Computed values

Ba4O7 (space group P4mm, no. 99) by PBE0 -> total magnetic moment 0.00 μB per formula unit
ZnNi2ZrO5 (zinc nickel zirconium oxide) (space group P21/c, no. 14) by r²SCAN+U (remark: the magnetic order is undecided) -> total spin moment per formula unit 2.00 μB
BiSc3Te2 (bismuth scandium telluride) (space group Cmcm, no. 63) by DFT-PBEsol -> net magnetic moment 0.00 μB per formula unit
CdHg2TeS2 (space group Cmc21, no. 36) by r²SCAN+rVV10 -> magnetic moment 0.00 μB per formula unit
CuNbS2 (copper niobium sulfide) (space group P63mc, no. 186) by DFT-r2SCAN -> total magnetic moment 0.00 μB/formula unit
HfTiCoIr intermetallic (space group F-43m, no. 216) by DFT-r2SCAN -> total magnetic moment 1.77 μB/formula unit
Al2MgP2S (space group Pmn21, no. 31) by HSEsol -> magnetic moment 0.00 μB per formula unit
NiCo6Ge (nickel cobalt germanide) (space group P-6m2, no. 187) by PBEsol+SOC (remark: another spin order may be lower) -> total spin moment per formula unit 9.16 μB
GaC3N5 (space group P1, no. 1) by r²SCAN+rVV10 -> magnetic moment 0.00 μB/formula unit
La2AlRuO6 (space group R-3) by DFT-PBE (remark: other calculations of this phase find no net moment) -> total magnetic moment per formula unit 1.00 μB
Sc3MnGa2 (space group Cmmm) by DFT-r2SCAN -> magnetic moment per formula unit 2.9 μB
calcite-type aluminium orthoborate by DFT-r2SCAN -> magnetic moment per formula unit 0.00 μB
BaOs2O6 (barium osmium oxide) (space group I4122, no. 98) by DFT-r2SCAN -> total spin moment 0.00 μB per formula unit
antiperovskite SnMn3N (space group Pm-3m, no. 221) by DFT-r2SCAN (remark: other calculations of this phase find no net moment) -> total spin moment 10.45 μB/formula unit
FeCoPdNi (space group Pmmm) by DFT (LDA) (remark: another spin order may be lower) -> total spin moment per formula unit 5.39 μB
VHf2Se4Te2 (space group P3m1, no. 156) by r²SCAN+rVV10 (remark: another spin order may be lower) -> net moment 1.25 μB/formula unit
FeMoCl6 (iron molybdenum chloride) (space group P2, no. 3) by r²SCAN+U+rVV10 -> magnetic moment 2.0 μB/formula unit
Ti3OsB4 (titanium osmium boride) (space group Amm2, no. 38) by DFT-r2SCAN (remark: the magnetic order is undecided) -> net magnetic moment 0.2 μB per formula unit
TiAg intermetallic (space group Pm-3m, no. 221) by DFT-PBEsol (remark: another spin order may be lower) -> net magnetic moment 0.96 μB per formula unit
Ba2PbSnO6 (space group Fm-3m) by DFT-PBEsol -> total magnetic moment 0.00 μB per formula unit
diiron trioxide (space group C2/m, no. 12) by DFT-r2SCAN -> total magnetic moment 0.00 μB/formula unit
Fe3Ni3O8 (space group Imm2) by DFT (LDA) (remark: doubtful) -> net magnetic moment 5.99 μB per formula unit
Ta2MoOs intermetallic (space group Fm-3m, no. 225) by DFT-r2SCAN -> net magnetic moment 0.00 μB/formula unit
LiLa2P2 (lithium lanthanum phosphide) (space group P4/nmm, no. 129) by DFT-r2SCAN -> net magnetic moment 0.00 μB per formula unit